DFT results

We ran PBE on YCo2Si2 (I4/mmm, No. 139) and found that its heat of formation is -0.83 eV per atom.
When ZrTa3C4 (Pm-3m, No. 221) is calculated with PBE, the density of electronic states g(E) within roughly 0.4 eV on either side of the Fermi level is 0.305 states/eV per atom and the energy relative to the composition-weighted average of ZrC and TaC in their Fm-3m forms is -9.321 meV per atom.